Calculated properties

Within GGA-PBEsol, GaLuO3 [Imma] is found to have a G_H of 53.85 GPa, a Hill Young's modulus E_H of 147.2 GPa, a VRH Poisson's ratio of 0.367, an isotropic aggregate V_P of 5.348 km/s and a transverse sound velocity v_t of the polycrystalline aggregate of 2.453 km/s. LuSi2NbO8 [I-4m2] was studied in PET-OMAD-S (machine-learned potential), where its G_H equals 92.49 GPa, its Hill Young's modulus E_H equals 241.9 GPa, its elastic constant C11 equals 375.0 GPa, its elastic constant C12 equals 76.65 GPa, its elastic constant C13 equals 138.6 GPa and its elastic constant C33 equals 451.6 GPa. Within PET-OMAD-S (machine-learned potential), RuYSi [P-6m2] is found to have a G_H of 36.51 GPa, a Hill Young's modulus E_H of 98.84 GPa, an elastic constant C11 of 212.2 GPa, an elastic constant C12 of 140.3 GPa, an elastic constant C13 of 93.18 GPa and an elastic constant C33 of 94.97 GPa. Within r²SCAN, K2O [Pnma] is found to have a G_H of 14.06 GPa, a Hill Young's modulus E_H of 36.41 GPa, a VRH Poisson's ratio of 0.295, an isotropic aggregate V_P of 4.287 km/s and a transverse sound velocity v_t of the polycrystalline aggregate of 2.313 km/s. Within GGA-PBEsol, Pb6S5Se [P-3m1] is found to have a G_H of 32.37 GPa, a Hill Young's modulus E_H of 81.97 GPa, an elastic constant C11 of 99.51 GPa, an elastic constant C12 of 30.06 GPa and an elastic constant C13 of 45.56 GPa. Within MACE-MPA-0 (machine-learned potential), HgMgS2 [I-42d] is found to have a G_H of 17.85 GPa, a Hill Young's modulus E_H of 48.00 GPa, an elastic constant C11 of 63.50 GPa, an elastic constant C12 of 44.30 GPa, an elastic constant C13 of 45.73 GPa and an elastic constant C33 of 66.04 GPa. Ti2HfSn [Cmcm] was studied in PET-OMat-S (machine-learned potential), where its G_H equals 45.68 GPa, its Hill Young's modulus E_H equals 120.0 GPa, its VRH Poisson's ratio equals 0.314, its isotropic aggregate V_P equals 4.458 km/s, its transverse sound velocity v_t of the polycrystalline aggregate equals 2.321 km/s and its elastic-constant Debye temperature T_D equals 288.6 K. Al4CoLu [Cmcm] was studied in PET-OMat-S (machine-learned potential), where its G_H equals 53.09 GPa, its Hill Young's modulus E_H equals 134.4 GPa, its VRH Poisson's ratio equals 0.266, its isotropic aggregate V_P equals 5.438 km/s, its transverse sound velocity v_t of the polycrystalline aggregate equals 3.072 km/s and its elastic-constant Debye temperature T_D equals 397.1 K. B7N4P3 [I-4m2] was studied in GGA-PBEsol, where its G_H equals 227.8 GPa, its Hill Young's modulus E_H equals 526.2 GPa, its elastic constant C11 equals 563.8 GPa, its elastic constant C12 equals 58.82 GPa and its elastic constant C13 equals 132.8 GPa. In2La6NO [Fm-3m] was studied in r²SCAN, where its G_H equals 42.80 GPa, its Hill Young's modulus E_H equals 106.5 GPa, its elastic constant C11 equals 129.8 GPa, its elastic constant C12 equals 39.35 GPa, its elastic constant C44 equals 41.26 GPa and its VRH Poisson's ratio equals 0.244. Within MACE-MPA-0 (machine-learned potential), BiMg2Na3O6 [C2/m] is found to have a G_H of 57.25 GPa, a Hill Young's modulus E_H of 140.6 GPa, a VRH Poisson's ratio of 0.228, an isotropic aggregate V_P of 5.808 km/s, a transverse sound velocity v_t of the polycrystalline aggregate of 3.446 km/s and an elastic-constant Debye temperature T_D of 494.5 K. Within MACE-MPA-0 (machine-learned potential), Rh2In3 [P-3m1] is found to have a G_H of 44.26 GPa, a Hill Young's modulus E_H of 115.2 GPa, an elastic constant C11 of 150.7 GPa, an elastic constant C12 of 68.38 GPa, an elastic constant C13 of 61.70 GPa and an elastic constant C33 of 187.0 GPa.